We ran HISS on CdSnSe in P3m1 and found that its N(E) within ~0.2 eV of EF is 0.284 states/eV per atom and its average Fermi velocity is 8.531 10⁵ m/s. We ran DFT-HSE06 on C2H2CuN3 in P-1 and found that its calculated Eg (direct) is 3.76 eV and its calculated electronic band gap Eg with SOC included is 3.60 eV.